tetragonal RaSrF4 (I41/amd); DFT (r2SCAN); mn* parallel to the (001) plane 0.48 m_0; electron effective mass me* along the c direction 0.46 m_0
orthorhombic Mg3ZnO4 (Cmmm), conduction electrons; r²SCAN with spin–orbit coupling; max. power factor/τ (T = 300 K) 2.4 ×10¹⁰ W/(m K² s); max. power factor/τ (T = 600 K) 6.6 ×10¹⁰ W/(m K² s); max. power factor/τ (T = 900 K) 12 ×10¹⁰ W/(m K² s)